At the PBE level, Rb3HfBi3 (Cm) shows a conventional cell volume (Z = 2) of 611.9 Å³.
At the r²SCAN level, HfReC2 (P63/mmc) shows a conventional cell volume (8 atoms) of 88.48 Å³ and a volume per atom of 11.06 Å³.
According to PBE, KNbO3 (potassium niobate) (Pm-3m) has a conventional cell volume (Z = 1) of 65.24 Å³.
According to r²SCAN, YAu3O3 (I4132) has a conventional cell volume (56 atoms) of 1124 Å³ and a volume per atom of 20.07 Å³.